Simulation summary

Cs2NaAsO4 (P21/m, No. 11)
functional: r²SCAN
one-dimensional r.m.s. amplitude of vibration of cesium atoms at 0 K: 0.047 Å
one-dimensional r.m.s. amplitude of vibration of sodium atoms at 0 K: 0.065 Å
one-dimensional r.m.s. amplitude of vibration of arsenic atoms at 0 K: 0.040 Å
one-dimensional r.m.s. amplitude of vibration of oxygen atoms at 0 K: 0.070 Å

BaMg6Ag2 (P4/mmm, No. 123)
functional: r²SCAN
unscreened plasma frequency: 5.82 eV
root-mean-square Fermi velocity: 8.22 ×10⁵ m/s
resistivity–mean free path product (ρλ): 12.8 ×10⁻¹⁶ Ω m²
minimum unscreened plasma frequency: 4.59 eV
ħω_p (max): 6.35 eV
product of bulk resistivity and mean free path (ρ0λ) along the optimal axis: 10.7 ×10⁻¹⁶ Ω m²